According to r2SCAN, FeNi7Rh2 in No. 2 has a volume of the unit cell (Z = 1) of 114.5 Å³.

According to PET-OMat-S (machine-learned potential), MnGa in P213 has a volume of the unit cell of 111.9 Å³, a number of formula units Z of 4 and a volume per atom of 13.99 Å³.

At the r2SCAN level, HNaSe2 in No. 1 shows a volume of the unit cell of 279.1 Å³ and a number of formula units Z of 3.

At the r2SCAN+rVV10 level, ZrNb2O7 in Pnna shows a volume of the unit cell of 490.0 Å³ and a number of atoms in the cell of 40.

According to r2SCAN, Li2Mg3N3Na in No. 119 has a volume of the unit cell (Z = 2) of 199.6 Å³.

At the r2SCAN level, CCo48Si23 in No. 6 shows a volume of the unit cell of 748.8 Å³ and a number of formula units Z of 1.

At the PET-OMat-S (machine-learned potential) level, Li2AgAlN2 in Pmn21 shows a volume of the unit cell of 128.5 Å³ and a number of atoms in the cell of 12.

According to PBE+D3(BJ), Cl6PbSn in No. 5 has a volume of the unit cell of 499.8 Å³ and a number of formula units Z of 2.

According to MACE-MPA-0 (machine-learned potential), TiV2RuO6 in R3 has a volume of the unit cell (hexagonal axes) of 320.0 Å³, a number of formula units Z of 3 and a volume per atom of 10.67 Å³.

At the r2SCAN+D3(BJ) level, BaGa2MgZn in No. 22 shows a volume of the unit cell of 464.2 Å³ and a number of atoms in the cell of 20.

According to SevenNet-l3i5 (machine-learned potential), Ca2NbO6Ru in No. 87 has a volume of the unit cell (20 atoms) of 245.5 Å³.

According to r2SCAN, BaCu4SnP2 in P4/mmm has a volume of the unit cell (8 atoms) of 151.8 Å³.